DFT results

Yb2P in R-3m by r²SCAN -> formation enthalpy -1.0 eV per atom
TiSiC2 in P3m1, +1.5% uniaxial strain along [11-20] by r²SCAN -> avg. transverse strain εT -0.474 %
Co2PtAl in I4/mmm by GGA-PBEsol (remark: without LO-TO splitting) -> top zone-centre optical mode 311 1/cm
C15 ZrZn2 in Fd-3m by GGA-PBEsol -> intrinsic resistivity at 300 K 68 uOhm cm
Cs2MoHgF6 in Fm-3m by GGA-PBE -> maximum site-projected spin moment 1.083 μB
SrO3 in Aea2 by r²SCAN -> magnetization M 0.0 μB/atom
NaCaGdF6 in P3 by r²SCAN (remark: the magnetic order is undecided) -> largest atom-resolved magnetic moment 6.88 μB, spontaneous magnetization 0.00 T, magnetic energy difference ΔE = E_other − EFM (lowest-energy other order) 0.0 meV per magnetic atom
MgHg2Te3 in I-4m2 by GGA-PBEsol (remark: without LO-TO splitting) -> top zone-centre optical mode 254 1/cm